{"formula": "ZnRh₂Ge", "sg": "Fm3̄m, no. 225", "xc": "r²SCAN", "magnetic moment [μB per formula unit]": 0.00}
{"formula": "GdO2", "sg": "C2/m", "xc": "HSE06", "magnetic moment [μB per formula unit]": 0.00}
{"formula": "LiMn11O17", "sg": "R3m", "xc": "r²SCAN", "remark": "another spin order may be lower", "magnetic moment [μB per formula unit]": 43.99}
{"formula": "MnGeF₆", "sg": "R3̄, no. 148", "xc": "PBEsol", "magnetic moment [μB per formula unit]": 0.00}